DFT results

orthorhombic Fe2O5Zr [Cmcm] | r2SCAN+U | C44: 82.7 GPa | C55: 82.8 GPa | C66: 36.1 GPa